First-principles data

formula, symmetry, system, method, result
B3 ZnO, -, +1.6% equibiaxial strain in (110), r²SCAN, E_strain 4.349 meV/atom; mean in-plane normal stress in the tension-positive convention 3.669 GPa
orthorhombic Gd3RuO7, Cmcm, -, HSE, theoretical band gap Eg 2.34 eV
tetragonal SmBi2O4Cl, P4/mmm, T = 300 K, r²SCAN, v_median of heat carriers along the axis of smallest κ 1.0 km s⁻¹; median relaxation time τ of the heat carriers in the most thermally resistive direction 25 ps
orthorhombic Rh2B, Pnma, -, r²SCAN, maximum phonon energy 72 meV